Calculated properties

## a-GeTeSe (atomic ratio Ge:Te:Se = 25:30:45)
r²SCAN with HSE06's shift results
remark: a learned potential made the glass; this method failed a lab check: Tauc gap, between like materials
calculated Tauc gap: 1.195 eV

## amorphous Zr36Hf35Ta29 oxide
r²SCAN with HSE06's shift results
remark: a learned potential made the glass
calculated Tauc gap: 4.890 eV
refractive index at 633 nm: 2.174

## a-Zr–Zn–O (24.2 at.% Zr, 13.6 at.% Zn and 62.1 at.% O)
r²SCAN with HSE06's shift results
remark: a learned potential made the glass
calculated Tauc gap: 4.87 eV
refractive index at 633 nm: 2.138

## a-GeTeSe (atomic ratio Ge:Te:Se = 15:10:75)
r²SCAN with HSE06's shift results
remark: a learned potential made the glass; this method failed a lab check: Tauc gap, between like materials
calculated Tauc gap: 1.36 eV

## amorphous Ge23Se53S24
r²SCAN with HSE06's shift results
remark: a learned potential made the glass; this method failed a lab check: Tauc gap, between like materials
calculated Tauc gap: 1.83 eV

## a-Nb–Si–Zr–O (18.5 at.% Nb, 7.9 at.% Si, 3.9 at.% Zr and 69.7 at.% O)
r²SCAN with HSE06's shift results
remark: a learned potential made the glass
calculated Tauc gap: 4.359 eV
refractive index at 633 nm: 2.002

## a-Zr–Ti–Hf–O (22.3 at.% Zr, 7 at.% Ti, 4 at.% Hf and 66.7 at.% O)
r²SCAN with HSE06's shift results
remark: a learned potential made the glass
calculated Tauc gap: 4.546 eV
refractive index at 633 nm: 2.210

## a-Sn–Zn–W–O (19.4 at.% Sn, 14.9 at.% Zn, 3 at.% W and 62.7 at.% O)
r²SCAN with HSE06's shift results
remark: a learned potential made the glass
calculated Tauc gap: 2.703 eV
refractive index at 633 nm: 2.084